First-principles data

## olivine-type Ca<sub>2</sub>SnS<sub>4</sub>, p-type transport
HSE06 + spin-orbit coupling results
highest power factor over relaxation time (300 K): 7.2 ×10¹⁰ W/(m K² s)
highest power factor over relaxation time (600 K): 18 ×10¹⁰ W/(m K² s)

## Cu<sub>3</sub>Ta gate on SiO<sub>2</sub>
r²SCAN with HSE06 band edges results
remark: a learned potential made the glass; doubtful
hole barrier: 5.198 eV

## O6 Sc1 W1 Y1 [P-31c]
r²SCAN shifted to the HSE06 gap results
refractive index at 589 nm (across c): 2.19
refractive index at 589 nm (along c): 2.09

## Al1 B2 N3 [I-4m2]
DFT-r2SCAN results
lowest optical phonon at the zone centre (negative if imaginary): 347.3 cm⁻¹
mean lattice thermal conductivity at 300 K: 180.5 W/(m K)
lattice thermal conductivity across the c axis at 300 K: 208.8 W/(m K)
mean lattice thermal conductivity at 300 K with a single isotope of each element: 194.1 W/(m K)

## cadmium telluride (CdTe) [P6<sub>4</sub>22]
r²SCAN+rVV10 results
bulk modulus: 48 GPa
measured: CdTe (cubic ZnS type, F-43m): bulk modulus 42 GPa (mean cation polyhedral modulus, equals crystal's by symmetry)

## PdNi2Al [P4/mmm], -1.5% uniaxial strain along [001]
DFT-HSE06 results
density of states within about 0.2 eV of the Fermi level: 0.235 states/eV per atom
spin polarisation near the Fermi level: 3.61 %
largest spin moment on one atom: 0.763 μB
energy relative to the unstrained cell: 1.505 meV/atom
uniaxial stress, positive in tension: -2.584 GPa

## KCdFeCl5 [C2/c]
r²SCAN+U+rVV10 results
hole mass (at 5° from [10−1]): 14 m_e
hole mass (at 9° from [101]): 24 m_e

## Cu1 Ga3 Ta2 [P6<sub>3</sub>/mmc]
DFT-r2SCAN results
mean Bader basin volume (Ta): 16.6 Å³
mean Bader basin volume (Cu): 12.8 Å³
mean Bader basin volume (Ga): 13.9 Å³

## Ca2 In1 O8 Rh3 [R3m]
r²SCAN shifted to the HSE06 gap results
refractive index at long wavelengths: 2.34
electronic permittivity: 5.46
refractive index at 589 nm: 2.66
birefringence at long wavelengths: 0.157
birefringence at 589 nm: 0.270
onset of direct absorption at 1 per μm: 2.08 eV

## L11 PtCu, uniaxial strain ε = -1.5% along [11-20]
DFT (LDA) results
volume: 13 Å³/atom

## HfZr5In6 [Immm]
DFT-r2SCAN results
mean Bader basin volume (Hf): 19.0 Å³
mean Bader basin volume (Zr): 18.3 Å³
mean Bader basin volume (In): 25.2 Å³

## O5 Sb1 V1 [C2/c]
DFT-r2SCAN results
electrons per atom (filled shells, O 2p): 4.9
band centre from the valence band top (filled shells, O 2p): -2.26 eV